Computed values

- Ge2SiP4 (Pnma): r2SCAN+rVV10 cell volume V (28 atoms) 598.6 Å³, volume per atom 21.38 Å³
- stishovite (SiO2) (P42/mnm): r2SCAN meta-GGA cell volume V (6 atoms) 46.78 Å³
- Ag2MgSiO4 (C2/m): r2SCAN meta-GGA cell volume V 178.9 Å³, number of formula units Z 2
- Y3CO (C2/m): r2SCAN meta-GGA cell volume V 377.4 Å³, number of atoms in the cell 20, volume per atom 18.87 Å³
- HfTaTi3Ir (R3m): MACE-MPA-0 (machine-learned potential) cell volume V (hexagonal axes, 18 atoms) 313.8 Å³
- Cs6OSe2 (P-3m1): r2SCAN meta-GGA cell volume V (9 atoms) 350.0 Å³, volume per atom 38.89 Å³
- La6SbAs3Te2 (C2/m): r2SCAN+rVV10 cell volume V 759.4 Å³, number of atoms in the cell 24, volume per atom 31.64 Å³
- Ti4AlSb (C2/m): r2SCAN meta-GGA cell volume V 208.1 Å³, number of atoms in the cell 12
- Zr2Sn2C (P63/mmc): r2SCAN meta-GGA cell volume V (10 atoms) 198.1 Å³
- hexagonal close-packed yttrium: DFT (PBE) cell volume V 66.08 Å³, number of atoms in the cell 2, volume per atom 33.04 Å³
- V3GaN (Cmcm): r2SCAN meta-GGA cell volume V 237.0 Å³, number of formula units Z 4, volume per atom 11.85 Å³
- ScHfN2 (P4/mmm): GAM cell volume V 46.51 Å³, number of atoms in the cell 4